{"compound": "CsMo3S3", "space_group": "P63/m", "method": "DFT (r2SCAN)", "average net Bader charge per Cs atom [e]": 0.84, "average net Bader charge per Mo atom [e]": 0.77, "average net Bader charge per S atom [e]": -1.05}
{"compound": "Sc2TiWN5H", "space_group": "P1", "method": "DFT (r2SCAN)", "ρ_calc [g/cc]": 6.37, "atomization energy per atom [eV per atom]": 6.05, "DOS at EF [per eV per atom]": 0.22}
{"compound": "Ag2CoPdF6", "space_group": "P-1", "method": "r²SCAN+U", "elastic stiffness C45 [GPa]": 1.7, "elastic stiffness C46 [GPa]": -5.5, "elastic stiffness C56 [GPa]": -4.6}
{"compound": "Ti4NbCo", "space_group": "C2/m", "method": "r²SCAN+SOC", "Co orbital magnetic moment (spin quantization axis along b) [Bohr magnetons]": 0.046}
{"compound": "BaMg3GeN4", "space_group": "Cm", "method": "DFT (r2SCAN)", "average phonon frequency of the Ba atoms [1/cm]": 103, "average phonon frequency of the Mg atoms [1/cm]": 332, "average phonon frequency of the Ge atoms [1/cm]": 246, "average phonon frequency of the N atoms [1/cm]": 475}
{"compound": "Cu4Au4Al3", "space_group": "I4/mmm", "method": "DFT (r2SCAN)", "reflectance (λ = 450 nm) [%]": 57, "reflectance (λ = 550 nm) [%]": 69, "reflectance (λ = 633 nm) [%]": 78, "reflectance (λ = 650 nm) [%]": 78}
{"compound": "ordered GaAs0.5Sb0.5", "space_group": "Cm", "system": "uniaxial strain ε = +1.5% along [100]", "method": "DFT-PBEsol", "softest optical mode frequency at q = 0 (negative if unstable) [1/cm]": 46.29}
{"compound": "baddeleyite-type hafnium oxide", "system": "lanthanum incorporated on the hafnium sublattice paired with the fluorine interstitial", "method": "hybrid DFT (HSE06)", "remark": "the host may rearrange around La_Hf–F_i(0)", "metastable (0/-1) defect level above the top of the valence band [eV]": 2.31, "metastable (0/-1) defect level below the bottom of the conduction band [eV]": 3.38}
{"compound": "YNiGa4", "space_group": "Cmcm", "method": "DFT (r2SCAN)", "reflectance (λ = 450 nm) [%]": 60, "reflectance (λ = 550 nm) [%]": 59, "reflectance (λ = 633 nm) [%]": 61, "reflectance (λ = 650 nm) [%]": 62}
{"compound": "Sr3Cu4Ge4", "space_group": "Immm", "method": "isotropic Eliashberg theory in r²SCAN", "superconducting transition temperature from isotropic Eliashberg theory [K]": 0.3}
{"compound": "RuRh2Pt2", "space_group": "Immm", "method": "DFT (r2SCAN)", "CIELAB lightness": 92, "a* (CIELAB colour)": 0.00, "CIE b*": 2, "C* (CIELAB color)": 2}
{"compound": "BaCu3O4", "space_group": "Cmmm", "system": "uniaxial strain ε = -0.75% along [100]", "method": "DFT-PBEsol", "remark": "doubtful", "magnetic moment [Bohr magnetons per atom]": 0.1}